Sr<sub>6</sub>BiFe(BO<sub>3</sub>)<sub>6</sub> [R-3] by r²SCAN+U -> Curie-Weiss temperature θ<sub>CW</sub> -0.50 K
wurtzite AlN [P63mc], Be on Al's site next to a vacancy of N by hybrid DFT (HSE06) (remark: shallow levels aren't counted) -> highest stable charge state 2 e, lowest stable q -1 e
KYbMo<sub>2</sub>O<sub>8</sub> [Pbcn] by DFT (r2SCAN) -> absolute difference between majority- and minority-spin VBM energies 0.14 eV, opposite-spin conduction band edge above the CBM 2.95 eV
SrTiN<sub>2</sub> [P4/nmm], lithium dopant on a strontium site (LiSr) by DD-RSH-CAM -> (0/-1) charge transition level above the VBM 0.01 eV, (0/-1) charge transition level below the CBM 2.32 eV
KOsOF<sub>4</sub> [C2/m] by DFT (r2SCAN) -> convex hull distance ΔE<sub>hull</sub> 0.0 meV per atom, cohesive energy E<sub>c</sub> 4.43 eV per atom, D<sub>calc</sub> 5.36 g/cm3, E<sub>form</sub> (SOC) -2.241 eV per atom
AgCuZnGeTe<sub>4</sub> [I-4], +1.5% biaxial strain in the (001) plane by MACE-MPA-0 (machine-learned potential) (remark: without LO-TO splitting) -> highest Γ-point phonon frequency 188 1/cm
Ga<sub>40</sub>O<sub>60</sub> glass by DFT (r2SCAN) (remark: a learned potential made the glass) -> calculated energy gap including localized tail states 2.55 eV
Pb<sub>2</sub>B<sub>2</sub>S<sub>5</sub> [P4<sub>1</sub>2<sub>1</sub>2] by r²SCAN shifted to the HSE06 gap -> calculated excess of the optical onset over the energy gap 0.25 eV, E<sub>onset</sub> (direct absorption, α = 10/μm) 3.03 eV, linear absorption coefficient (direct transitions, 589 nm) 0.00 per μm, maximum theoretical PV efficiency for a 0.5-micrometer-thick absorber (direct absorption only) 9.3 %
ordered Mg<sub>0.8</sub>Cd<sub>0.2</sub>Se [P3m1] by DFT (r2SCAN) -> volume per atom 26.8 A^3/atom
Pd<sub>2</sub>SnSb [Amm2] by DFT (LDA) (remark: doubtful: it includes the strain energy of another functional's geometry) -> formation energy -0.42 eV per atom
MnZnGa<sub>4</sub>O<sub>8</sub> [F-43m], +1% biaxial strain in the (111) plane by MACE-MPA-0 (machine-learned potential) -> E<sub>strain</sub> 2.079 meV per atom, average in-plane stress (σ<sub>xx</sub> + σ<sub>yy</sub>)/2 (tensile > 0) 2.974 GPa
Ag<sub>2</sub>GeTe<sub>2</sub>S [Cmc2<sub>1</sub>] by HSE06 + spin-orbit coupling -> thermoelectric power of the undoped crystal at 600 K with density-of-states scattering -505 uV/K, thermoelectric power of the undoped crystal at 900 K with density-of-states scattering -341 uV/K
La2O2(CN2) [P-3m1], electrons by r²SCAN + spin-orbit coupling -> Seebeck coefficient (1e+18 cm⁻³ doping, 300 K) -645 uV/K, Seebeck coefficient (1e+19 cm⁻³ doping, 300 K) -447 uV/K, Seebeck coefficient (1e+20 cm⁻³ doping, 300 K) -252 uV/K, Seebeck coefficient (1e+21 cm⁻³ doping, 300 K) -80 uV/K
GeAs<sub>2</sub> [Pbam] by r²SCAN+rVV10 -> m<sub>e</sub>*[001] 0.12 mₑ, effective electron mass in the a direction 0.31 mₑ, electron effective mass m<sub>e</sub>* along the b direction 0.34 mₑ
SiSeS [Cmmm], F on S's site by hybrid DFT (HSE06) -> (+1/0) charge transition level above the VBM 1.26 eV, (+1/0) charge transition level below the CBM 1.78 eV, (0/-1) charge transition level above the VBM 1.50 eV, (0/-1) charge transition level below the CBM 1.54 eV
Mn<sub>3</sub>Co<sub>4</sub>Pb [I4/mmm] by PET-OMat-S (machine-learned potential) -> elastic constant C<sub>44</sub> 101.7 GPa, isotropic Poisson ratio (VRH) 0.298, longitudinal sound speed in the polycrystalline material 5.253 km/s, transverse elastic wave velocity in the polycrystal 2.818 km/s, Debye temperature from elastic wave velocities 401.1 K
Gd<sub>5</sub>CoSb<sub>2</sub> [Pnma] by r²SCAN+rVV10 -> absolute value of the spin moment μ<sub>S</sub> at the Co site (SOC included) 1.31 μB, net spin moment μ<sub>S</sub> from a spin-orbit calculation 38.63 μB per formula unit
cubic CaTe(100)/anti-K2NiF4-type Ca<sub>4</sub>P<sub>2</sub>O(001) stack by r²SCAN+rVV10 -> interfacial work of separation 1.11 J m-2, shortest interatomic distance across the interface 2.98 Å, interface dipole potential step ΔV 1.01 eV
Ru<sub>3</sub>Pt<sub>5</sub> [P4/mmm] by DFT (r2SCAN) -> ε″ (interband, 0.5 eV) 217, ε″ (interband, 0.75 eV) 113, ε″ (interband, 1 eV) 81, ε″ (interband, 1.25 eV) 55, ε″ (interband, 1.5 eV) 42, ε″ (interband, 2 eV) 30
Fe<sub>5</sub>Ni [P4/mmm] by DFT (r2SCAN) (remark: not the ground state) -> wavenumber of the lowest-lying optical phonon at the Brillouin zone centre (negative if imaginary) 77.77 1/cm
Na<sub>2</sub>ZnSiTe<sub>4</sub> [I-4] by hybrid DFT (HSE06) -> calculated lowest direct bandgap 2.618 eV, harmonic mean of the directional hole effective masses 0.448 mₑ
Y<sub>2</sub>SnS [R-3m] by DFT (LDA) -> wavenumber of the lowest-lying optical phonon at the Brillouin zone centre (negative if imaginary) 104.2 1/cm
Mg<sub>2</sub>NiIr<sub>3</sub>Sn<sub>4</sub> [P-4m2] by DFT (r2SCAN) -> 5p-projected electron count per Sn site in the occupied bands 2.9, occupied Sn 5p band center relative to the Fermi level -4.05 eV
Sr<sub>3</sub>CuPtO<sub>6</sub> [C2/c] by DFT (r2SCAN) -> electric field gradient V<sub>zz</sub> at Cu -6.31 ×10²¹ V/m², quadrupole asymmetry parameter for copper 0.32, Cu NQCC (absolute value) 33.6 MHz, highest NQR transition frequency for Cu 17.1 MHz